Calculations on a Ti(Nb) center in NbSr2N3 (C2/c) with r²SCAN with HSE06 band edges yield an emission width at 300 K (electron capture at charge 0) of 0.42 eV.
With r²SCAN with HSE06 band edges, we obtain for a vanadium-for-zinc substitution in RbZn2HP2O8 (P-1) (2i site at (0.31, 0.39, 0.89)) an emission width at 300 K (hole capture at charge 0) of 0.87 eV.
With r²SCAN with HSE06 band edges, we obtain for a V(N) center in sodalite-type Mg4P6N12S an emission width at 300 K (electron capture at charge +1) of 0.84 eV.
With r²SCAN with HSE06 band edges, we obtain for a Ni(Al) center in AlAgSeS (Cc) (remark: further charges may be stable) an emission width at 300 K (electron capture at charge 0) of 0.27 eV.
With r²SCAN with HSE06 band edges, we obtain for a H(i) center in NiCa4O6 (R-3c) an emission width at 300 K (hole capture at charge 0) of 0.57 eV.
Calculations on a P(N) center in SrSi6N8 (Imm2) (Wyckoff position 4c at (0.21, 0, 0.56)) with r²SCAN with HSE06 band edges yield an emission width at 300 K (electron capture at charge +1) of 0.58 eV.
With r²SCAN with HSE06 band edges, we obtain for a Ga(Ti) center in TiK2O3 (Cmcm) an emission width at 300 K (electron capture at charge 0) of 0.62 eV.
With r²SCAN with HSE06 band edges, we obtain for a Ce(Al) center in wurtzite AlN an emission width at 300 K (hole capture at charge 0) of 0.53 eV.
With r²SCAN with HSE06 band edges, we obtain for a N(O) center in Zn2As2O7 (C2/c) (frac. coords [0.13, 0.5, 0.77], Wyckoff symbol 8f) an emission width at 300 K (electron capture at charge 0) of 0.63 eV.
With r²SCAN with HSE06 band edges, we obtain for a S(O) center in alpha-PbO2-type GeO2 (remark: further charges may be stable) an emission width at 300 K (hole capture at charge 0) of 0.61 eV.
With r²SCAN with HSE06 band edges, we obtain for Se on Cd's site in CdZn4Se5 (R3m) an emission width at 300 K (hole capture at charge -2) of 0.34 eV.
Calculations on Fe on Sc's site in Sc2Se2S (C2/m) (site 4g at 0 0.34 0) with r²SCAN with HSE06 band edges yield an emission width at 300 K (hole capture at charge -1) of 0.33 eV.
With r²SCAN with HSE06 band edges, we obtain for a N(O) center in ZrMg6O8 (Fm-3m) (Wyckoff position 8c at (0.25, 0.25, 0.25)) (remark: The perfect crystal gains by a distortion that a defect or a carrier set off in another calculation, so it is probably unstable at 0 K, and these numbers are for the undistorted form) an emission width at 300 K (electron capture at charge 0) of 0.77 eV.
With r²SCAN with HSE06 band edges, we obtain for Ho on Ba's site in BaTi2F10 (C2/c) (remark: further charges may be stable) an emission width at 300 K (hole capture at charge 0) of 0.75 eV.
With r²SCAN with HSE06 band edges, we obtain for Sb on Ge's site in stannite Cu2ZnGeSe4 (I-42m) an emission width at 300 K (hole capture at charge 0) of 0.24 eV.
Calculations on a C(P) center in In2Ba3P4 (C2/c) (frac. coords [0.16, 0.09, 0.57], Wyckoff symbol 8f) with r²SCAN+rVV10 with HSE06 band edges yield an emission width at 300 K (electron capture at charge 0) of 0.32 eV.
Calculations on an Al(Si) center in Y4BaSi5O17 (P21/m) (Wyckoff position 2e at (0.06, 0.25, 0.78)) with r²SCAN with HSE06 band edges (remark: further charges may be stable) yield an emission width at 300 K (electron capture at charge 0) of 0.77 eV.
With r²SCAN with HSE06 band edges, we obtain for a H(i) center in baddeleyite-type TiO2 (remark: further charges may be stable) an emission width at 300 K (hole capture at charge 0) of 0.46 eV.
With r²SCAN with HSE06 band edges, we obtain for a Se(P) center in B6P (R-3m) (remark: further charges may be stable) an emission width at 300 K (hole capture at charge 0) of 0.38 eV.
With r²SCAN with HSE06 band edges, we obtain for a V(Mg) center in magnesite (MgCO3) (R-3c) (remark: further charges may be stable) an emission width at 300 K (electron capture at charge -1) of 0.93 eV.
With r²SCAN+rVV10 with HSE06 band edges, we obtain for a P(Se) center in Ba2TeSe2 (I4/mmm) an emission width at 300 K (electron capture at charge 0) of 0.35 eV.
Calculations on a V(Ca) center in Ca4SiN4 (P21/c) (Wyckoff position 4e at (0.35, 0.65, 0.23)) with r²SCAN with HSE06 band edges yield an emission width at 300 K (electron capture at charge -1) of 0.54 eV.
With r²SCAN with HSE06 band edges, we obtain for a C(N) center in Ba3P6O6N8 (P-3) (2d site at (1/3, 2/3, 0.57)) (remark: further charges may be stable) an emission width at 300 K (electron capture at charge 0) of 0.76 eV.
Calculations on Mg on Pr's site in NaPrO2 (I41/amd) with r²SCAN with HSE06 band edges (remark: further charges may be stable) yield an emission width at 300 K (electron capture at charge 0) of 0.58 eV.